At the DFT-r2SCAN level, AgFe<sub>4</sub>Zr<sub>5</sub> (space group P4/mmm, tetragonal) shows an avg. Bader vol. (Zr) of 14.9 Å^3, an avg. Bader vol. (Fe) of 18.2 Å^3 and an avg. Bader vol. (Ag) of 23.4 Å^3.
According to r2SCAN's bands fitted to HSE06's (with spin-orbit coupling), chalcopyrite copper aluminum selenide has an input bandgap (HSE06+SOC) of 2.24 eV.
At the r2SCAN with HSE06 band edges level, La substituting for Sr (La<sub>Sr</sub>) in strontium selenite (SrSeO<sub>3</sub>) (space group P2<sub>1</sub>/m, monoclinic) shows an E<sub>ZPL</sub> (hole capture, initial charge -1) of 3.15 eV, a Franck–Condon relaxation energy on hole trapping by the -1 charge state of 1.02 eV, an avg. phonon energy (h⁺ capture at q = -1) of 48 meV, a lower limit on the Huang–Rhys factor for hole capture by a center of charge -1 of 21.0, a classical barrier ΔE<sub>b</sub> for non-radiative hole capture in the -1 charge state of 1.12 eV and an emission peak energy for radiative hole capture in charge state -1 of 2.13 eV.
At the r2SCAN with spin–orbit coupling level, SnSr<sub>2</sub>SbAs (space group P2<sub>1</sub>/m, monoclinic) shows a spin splitting of the valence band of 0.00 meV, a valence-band linear Rashba/Dresselhaus spin-splitting coefficient of 0.00 eV Å, a conduction-band spin splitting of 0.00 meV and a k-linear conduction-band spin-splitting coefficient of 0.00 eV Å.
At the r2SCAN+rVV10 level, Pr5Bi3 (space group P63/mcm) shows a V/N of 32 Å³ per atom.
At the DFT-r2SCAN level, SnAuLi (space group P6<sub>3</sub>/mmc, hexagonal) shows a phonon-limited in-plane resistivity ρ<sub>ab</sub> at room temperature of 22.81 μΩ cm, a phonon-limited resistivity along the c axis at room temperature of 19.85 μΩ cm, a λ of 0.792 and an electron MFP at room temperature of 6.819 nm.
According to DFT-PBEsol, In<sub>2</sub>Sc<sub>2</sub>GaN<sub>5</sub> (space group C2/m, monoclinic) (remark: doubtful) has an average electron effective mass of 0.18 mₑ.
At the r2SCAN+rVV10 level, the (110) surface of LiGeNbO5 (space group P21/c) shows a surface ionisation energy of 7.2 eV.
According to DFT-r2SCAN, PdIrTi<sub>4</sub> (space group P4/mmm, tetragonal) has a plasma energy ħω_p of 3.75 eV, a Fermi velocity v<sub>F</sub> (rms) of 4.00 ×10⁵ m/s, a ρλ of 14.5 ×10⁻¹⁶ Ω m², a minimum unscreened plasma frequency of 2.60 eV, a largest principal plasma frequency of 4.21 eV and a figure of merit ρλ along the optimal transport axis of 11.6 ×10⁻¹⁶ Ω m².
According to r2SCAN+rVV10, PtP<sub>2</sub>S<sub>6</sub> (space group R3, rhombohedral) has an avg. on-site spring constant k of Pt of 286 N/m, an avg. on-site spring constant k of P of 378 N/m and an avg. on-site spring constant k of S of 168 N/m.
At the DFT-r2SCAN level, Ba2Ir2InSn3 (space group Cm) shows an incompressibility of 62 GPa.
According to LAK, potassium hexabromotitanate(IV) (K<sub>2</sub>TiBr<sub>6</sub>) (space group I4/m, tetragonal) (remark: doubtful) has an average electron effective mass of 2.42 mₑ.